First-principles data

We ran DFT (r2SCAN) on cobalt gold sulfide (Co5AuS8) in No. 216 and found that its G-modulus is 48.4 GPa, its elastic modulus is 128 GPa, its Poisson coefficient is 0.32, its density is 5.69 g/cm3, its incompressibility K is 116 GPa and its universal anisotropy index (5G_V/G_R + K_V/K_R − 6) is 0.00.